Simulation summary

At the DFT-r2SCAN level, ZrNiBi (F-43m) shows a rms displacement along one axis at 298 K (Zr) of 0.087 Å, a rms displacement along one axis at 298 K (Ni) of 0.092 Å and a rms displacement along one axis at 298 K (Bi) of 0.080 Å. At the DFT-r2SCAN level, monoclinic WSrN3 (C2/m) shows a rms displacement along one axis at 298 K (Sr) of 0.084 Å, a rms displacement along one axis at 298 K (W) of 0.062 Å and a rms displacement along one axis at 298 K (N) of 0.085 Å. According to r2SCAN+rVV10, tetradymite-type Sb2Te2Se has a rms displacement along one axis at 298 K (Sb) of 0.126 Å, a rms displacement along one axis at 298 K (Te) of 0.115 Å and a rms displacement along one axis at 298 K (Se) of 0.108 Å. At the r2SCAN+U level, Cu2CoO3 (Pmmn) shows a rms displacement along one axis at 298 K (Cu) of 0.081 Å, a rms displacement along one axis at 298 K (Co) of 0.082 Å and a rms displacement along one axis at 298 K (O) of 0.086 Å. According to DFT-r2SCAN, monoclinic Sn4CaSr3O12 (Pm) has a rms displacement along one axis at 298 K (Sr) of 0.079 Å, a rms displacement along one axis at 298 K (Ca) of 0.093 Å, a rms displacement along one axis at 298 K (Sn) of 0.053 Å and a rms displacement along one axis at 298 K (O) of 0.085 Å. At the r2SCAN+U level, rhombohedral NiMgF6 (R-3) shows a rms displacement along one axis at 298 K (Mg) of 0.087 Å, a rms displacement along one axis at 298 K (Ni) of 0.073 Å and a rms displacement along one axis at 298 K (F) of 0.103 Å. At the DFT-r2SCAN level, hexagonal GaFeLa3S7 (P63) shows a rms displacement along one axis at 298 K (La) of 0.098 Å, a rms displacement along one axis at 298 K (Fe) of 0.109 Å, a rms displacement along one axis at 298 K (Ga) of 0.095 Å and a rms displacement along one axis at 298 K (S) of 0.099 Å. At the DFT-r2SCAN level, half-Heusler BiNiHo shows a rms displacement along one axis at 298 K (Ho) of 0.074 Å, a rms displacement along one axis at 298 K (Ni) of 0.084 Å and a rms displacement along one axis at 298 K (Bi) of 0.072 Å. At the r2SCAN+rVV10 level, alpha-HfNBr shows a rms displacement along one axis at 298 K (Hf) of 0.081 Å, a rms displacement along one axis at 298 K (N) of 0.087 Å and a rms displacement along one axis at 298 K (Br) of 0.133 Å. According to r2SCAN+rVV10, Y3In3ZrTe8 (R-3m) has a rms displacement along one axis at 298 K (Y) of 0.105 Å, a rms displacement along one axis at 298 K (In) of 0.148 Å, a rms displacement along one axis at 298 K (Zr) of 0.107 Å and a rms displacement along one axis at 298 K (Te) of 0.106 Å. According to DFT-r2SCAN, rhombohedral GaCu2Ba (R-3m) has a rms displacement along one axis at 298 K (Ba) of 0.131 Å, a rms displacement along one axis at 298 K (Cu) of 0.107 Å and a rms displacement along one axis at 298 K (Ga) of 0.122 Å. At the r2SCAN+U level, MnGaAlO4 (Cmcm) shows a rms displacement along one axis at 298 K (Mn) of 0.077 Å, a rms displacement along one axis at 298 K (Ga) of 0.074 Å, a rms displacement along one axis at 298 K (Al) of 0.071 Å and a rms displacement along one axis at 298 K (O) of 0.080 Å. At the r2SCAN+rVV10 level, orthorhombic BiMgSr2Sb (Cmc21) shows a rms displacement along one axis at 298 K (Sr) of 0.125 Å, a rms displacement along one axis at 298 K (Mg) of 0.120 Å, a rms displacement along one axis at 298 K (Bi) of 0.105 Å and a rms displacement along one axis at 298 K (Sb) of 0.119 Å. According to r2SCAN+rVV10, BaP15 (P-1) has a rms displacement along one axis at 298 K (Ba) of 0.121 Å and a rms displacement along one axis at 298 K (P) of 0.120 Å. According to DFT-r2SCAN, orthorhombic GaScBa2O5 (Imma) has a rms displacement along one axis at 298 K (Ba) of 0.080 Å, a rms displacement along one axis at 298 K (Sc) of 0.071 Å, a rms displacement along one axis at 298 K (Ga) of 0.065 Å and a rms displacement along one axis at 298 K (O) of 0.096 Å. According to DFT-r2SCAN, Ce2N2Se (P-3m1) has a rms displacement along one axis at 298 K (Ce) of 0.064 Å, a rms displacement along one axis at 298 K (N) of 0.083 Å and a rms displacement along one axis at 298 K (Se) of 0.081 Å. At the DFT-r2SCAN level, triclinic Zr3Lu4O12 (P-1) shows a rms displacement along one axis at 298 K (Lu) of 0.063 Å, a rms displacement along one axis at 298 K (Zr) of 0.062 Å and a rms displacement along one axis at 298 K (O) of 0.077 Å. According to DFT-r2SCAN, Sc11Ru4 (Fm-3m) has a rms displacement along one axis at 298 K (Sc) of 0.106 Å and a rms displacement along one axis at 298 K (Ru) of 0.103 Å. At the DFT-r2SCAN level, orthorhombic RbP4N7 (Pnma) shows a rms displacement along one axis at 298 K (Rb) of 0.101 Å, a rms displacement along one axis at 298 K (P) of 0.054 Å and a rms displacement along one axis at 298 K (N) of 0.073 Å. According to DFT-r2SCAN, LaIrO3 (Pnma) has a rms displacement along one axis at 298 K (La) of 0.075 Å, a rms displacement along one axis at 298 K (Ir) of 0.058 Å and a rms displacement along one axis at 298 K (O) of 0.084 Å. According to r2SCAN+rVV10, tetragonal MnKAs (P4/nmm) has a rms displacement along one axis at 298 K (K) of 0.125 Å, a rms displacement along one axis at 298 K (Mn) of 0.099 Å and a rms displacement along one axis at 298 K (As) of 0.096 Å. At the DFT-r2SCAN level, 3C-IrSrO3 shows a rms displacement along one axis at 298 K (Sr) of 0.083 Å, a rms displacement along one axis at 298 K (Ir) of 0.056 Å and a rms displacement along one axis at 298 K (O) of 0.095 Å. At the DFT-r2SCAN level, Ba2NF (R-3m) shows a rms displacement along one axis at 298 K (Ba) of 0.109 Å, a rms displacement along one axis at 298 K (N) of 0.137 Å and a rms displacement along one axis at 298 K (F) of 0.159 Å. According to DFT-r2SCAN, CuCrGeS4 (Imma) has a rms displacement along one axis at 298 K (Cu) of 0.097 Å, a rms displacement along one axis at 298 K (Cr) of 0.071 Å, a rms displacement along one axis at 298 K (Ge) of 0.083 Å and a rms displacement along one axis at 298 K (S) of 0.076 Å.